{"compound": "CdLi₂Sb", "space_group": "Fm-3m", "method": "r2SCAN+rVV10", "cell volume V (16 atoms) [Å³]": 304.5}
{"compound": "CuMn2Te4", "space_group": "Fd-3m", "method": "r2SCAN", "conventional cell volume (Z = 8) [Å³]": 1444}
{"compound": "CuIrLa", "space_group": "Imma", "method": "PBEsol", "volume of the conventional unit cell (Z = 4) [Å³]": 213.3}
{"compound": "FeB-type NiY", "method": "PBE", "cell volume V [Å³]": 162.3, "number of formula units Z": 4}